Calculations on holes in Ca2Hf7O16 [R-3] with r2SCAN + SOC yield a Seebeck coefficient at 900 K (doping 1e+18 per cm³) of 777 μV/K, a Seebeck coefficient at 900 K (doping 1e+19 per cm³) of 578 μV/K, a Seebeck coefficient at 900 K (doping 1e+20 per cm³) of 380 μV/K and a Seebeck coefficient at 900 K (doping 1e+21 per cm³) of 187 μV/K.